DFT results

Ti3VC3N (R3m) | DFT-PBEsol | cell volume (hexagonal axes, Z = 3): 226.3 Å³
AgGd5S8 (I-4, #82) | PBE+U | unit-cell volume: 599.2 Å³ | number of formula units Z: 2 | volume per atom: 21.40 Å³
Ta2ZnBrCl5 (Cm) | rev-vdW-DF2 | cell volume V: 380.8 Å³ | number of atoms in the cell: 18
P2H4Cl2 (C2/m, #12) | r2SCAN+D4 | unit cell volume: 257.6 Å³ | number of atoms in the cell: 16 | volume per atom: 16.10 Å³
Cu2CdO3 (Cmmm, #65) | MACE-MPA-0 (machine-learned potential) | volume of the unit cell (Z = 2): 144.9 Å³
NaSi6N4 (P1, #1) | DFT (r2SCAN) | volume of the conventional unit cell: 591.8 Å³ | number of atoms in the cell: 44
Ti4Ga2NaKO12 (P21/m, #11) | r2SCAN+rVV10 | unit cell volume: 496.4 Å³ | number of atoms in the cell: 40 | volume per atom: 12.41 Å³
Ba2SiSe4 (P21/m, #11) | DFT (r2SCAN) | conventional cell volume: 431.9 Å³ | number of atoms in the cell: 14
CsCl-type CsI (Pm-3m) | DFT (r2SCAN) | unit cell volume: 98.00 Å³ | number of formula units Z: 1
Al3Co2Nb (P4/mmm, #123) | DFT (r2SCAN) | unit cell volume: 77.88 Å³ | number of atoms in the cell: 6
ZnKRbS (F-43m, #216) | SevenNet-0 (machine-learned potential) | volume of the unit cell (Z = 4): 502.5 Å³ | volume per atom: 31.41 Å³
SrAu5Zn (I-4m2) | DFT-PBEsol | unit cell volume (14 atoms): 267.0 Å³
HgZn5S4Te2 (R3) | Stillinger-Weber (force field) | cell volume (hexagonal axes): 853.4 Å³ | number of atoms in the cell: 36 | volume per atom: 23.71 Å³
HfZrTi2O8 (P1) | MACE-MPA-0 (machine-learned potential) | volume of the unit cell: 134.6 Å³ | number of atoms in the cell: 12
CoCuAsO4 (Cmcm, #63) | PBE+U | unit cell volume: 321.4 Å³ | number of formula units Z: 4
Zn3Ge (I4/mmm, #139) | DFT-PBE | unit cell volume: 131.2 Å³ | number of formula units Z: 2